## HfSi₅N₈ (Cmc2₁)
the study of doping limits (r2SCAN, against HSE06's band edges) results
n-type Fermi-level limit below EC: -0.34 eV

## thallium zinc phosphate (P2₁)
the study of doping limits (r2SCAN, against HSE06's band edges) results
n-type Fermi-level limit below EC: 1.31 eV

## Ca2CdO3 (Cmcm)
the study of doping limits (r2SCAN, against HSE06's band edges) results
n-type Fermi-level limit below EC: -0.44 eV
p-type doping limit above the VBM: 0.11 eV

## BiCd2SbO6 (R3)
the study of doping limits (r2SCAN, against HSE06's band edges) results
n-type Fermi-level limit below EC: 1.31 eV
p-type doping limit above the VBM: 0.93 eV

## BeCu₂GeTe₄ (I4̄)
the study of doping limits (r2SCAN, against HSE06's band edges) results
n-type Fermi-level limit below EC: 0.19 eV
p-type doping limit above the VBM: -0.15 eV
min(n-type doping limit below CBM, p-type doping limit above VBM): -0.15 eV